r²SCAN run on orthorhombic Ba5Bi3O11 (Amm2) finished: convex hull distance ΔE_hull = 75 meV atom⁻¹, energy of cohesion = 4.64 eV per atom, density of states at the Fermi level = 0.03 per eV per atom, γ_band = 1.1 mJ/(mol K²), density = 7.05 g/cc, DFT+SOC formation energy = -2.029 eV per atom